* CaMn$_{2}$O$_{4}$ marokite: Meep, on r2SCAN with the gap of HSE06 248 nm extinction ratio as a wire-grid polarizer 13.1 dB, transmission of the wire grid at 248 nm 64 %
* Mg3CdTe4 in Pmn21: Meep, on r2SCAN with the gap of HSE06 248 nm extinction ratio as a wire-grid polarizer 44.9 dB, transmission of the wire grid at 248 nm 37 %
* Sc$_{2}$C in P$\bar{3}$m1: Meep, on r2SCAN+D4 248 nm extinction ratio as a wire-grid polarizer 24.0 dB, transmission of the wire grid at 248 nm 44 %
* Fe$_{4}$CoAl$_{2}$ in R$\bar{3}$m: Meep, on r2SCAN 248 nm extinction ratio as a wire-grid polarizer 23.4 dB, transmission of the wire grid at 248 nm 44 %
* Cu5Co4AlO10 in R-3m: Meep, on r2SCAN+U with the gap of HSE06 248 nm extinction ratio as a wire-grid polarizer 57.5 dB, transmission of the wire grid at 248 nm 40 %